First-principles data

Q: What does r²SCAN give for Ac1 Al2 Ge1 Pt1 [I4mm]?
A: The nearest neighbours (Pt–Al) is 2.48 Å, the nearest neighbours (Pt–Ge) is 2.57 Å and the nearest neighbours (Ac–Ge) is 3.24 Å.

Task: estimate the r²SCAN result for B1 Cu1 Ir2 [Cmcm].
Answer: nearest neighbours (Ir–B) 2.16 Å and nearest neighbours (Cu–B) 2.45 Å

Q: What does r²SCAN give for In4 Mg1 Ru1 [I4/mcm]?
A: The nearest neighbours (Mg–Ru) is 2.76 Å and the nearest neighbours (Ru–In) is 2.84 Å.

Task: estimate the r2SCAN+rVV10 result for SrY2S4 [Fd-3m].
Answer: nearest neighbours (Y–S) 2.75 Å and nearest neighbours (Sr–S) 2.82 Å

Task: estimate the r²SCAN result for Pt2 Rh1 Ru1 [P4mm].
Answer: nearest neighbours (Ru–Rh) 2.62 Å and nearest neighbours (Pt–Pt) 2.72 Å

Task: estimate the r²SCAN result for Ti2Pt2InAl [P-6m2].
Answer: nearest neighbours (Pt–Al) 2.60 Å, nearest neighbours (Pt–In) 2.60 Å and nearest neighbours (Ti–Ti) 2.68 Å

Task: estimate the r²SCAN result for Cr2 Ir1 Ni9 [P-1].
Answer: nearest neighbours (Ni–Ni) 2.46 Å, nearest neighbours (Cr–Ni) 2.47 Å and nearest neighbours (Ni–Ir) 2.51 Å

Q: What does r²SCAN give for Mo1 Ta1 Ti2 [F-43m]?
A: The nearest neighbours (Ti–Mo) is 2.80 Å, the nearest neighbours (Ti–Ta) is 2.80 Å and the nearest neighbours (Ti–Ti) is 2.80 Å.

Task: estimate the r²SCAN result for Mo1 Pd3 [R-3m].
Answer: nearest neighbours (Mo–Pd) 2.73 Å and nearest neighbours (Pd–Pd) 2.77 Å

Task: estimate the r²SCAN result for Eu4 Lu1 S12 Sn3 [Pmc21].
Answer: nearest neighbours (Sn–S) 2.46 Å, nearest neighbours (Lu–S) 2.73 Å and nearest neighbours (Eu–S) 2.95 Å

Task: estimate the r²SCAN result for Ag1 Au4 Pt1 [Cmmm].
Answer: nearest neighbours (Pt–Au) 2.83 Å and nearest neighbours (Ag–Au) 2.85 Å

Task: estimate the r²SCAN result for Au2 Zn7 Zr3 [R-3m].
Answer: nearest neighbours (Zn–Zn) 2.54 Å, nearest neighbours (Au–Zn) 2.65 Å, nearest neighbours (Zr–Zn) 2.99 Å and nearest neighbours (Zr–Au) 3.00 Å